Rb2NiF6 [Fm-3m]
functional: G0W0 with spin-orbit coupling
calculated E_gap: 5.87 eV

C₂Ge₂HfSi₃ [P3m1]
functional: GFN1-xTB (tight binding)
remark: doubtful: so small a gap may close between the k-points
calculated E_gap: 0.09 eV

AsCaNa [P4/nmm]
functional: hybrid DFT (HSE06)
calculated E_gap: 1.60 eV

ScCl2F [Immm]
functional: r2SCAN+rVV10
calculated E_gap: 3.92 eV

Cs₄Pb₉ [I4mm]
functional: hybrid DFT (HSE06)
calculated E_gap: 1.51 eV

AuInSe₂, two-dimensional (2D) nanosheet
functional: hybrid DFT (HSE06)
calculated E_gap: 0.00 eV

AlGaIn₂N₄ [P3m1], uniaxially strained by +1.6% along [11-20]
functional: DFT (PBE)
calculated E_gap: 0.61 eV

InTeBr [P21/c]
functional: hybrid DFT (HSE06)
calculated E_gap: 2.52 eV

S₄SbTl₃ [I-43m]
functional: hybrid DFT (HSE06)
calculated E_gap: 1.87 eV

C₂N₂S₂Sr [C2/m]
functional: hybrid DFT (HSE06)
calculated E_gap: 4.38 eV

Cl₆TeTl₂ [Fm-3m]
functional: hybrid DFT (HSE06)
calculated E_gap: 3.10 eV

AsCdS₃Tl [C2/m]
functional: hybrid DFT (HSE06)
calculated E_gap: 2.04 eV

RbBa2YS4 [R-3m]
functional: DFT (r2SCAN)
calculated E_gap: 1.72 eV

F₄LuNa [P4/mmm]
functional: DFT (r2SCAN)
calculated E_gap: 7.05 eV

Be₉Cu₂Fe₄Si₃ [C2]
functional: hybrid DFT (HSE06)
calculated E_gap: 0.00 eV

Be₂F₂O₄S [I-42m]
functional: DD-r2SCANH
calculated E_gap: 12.31 eV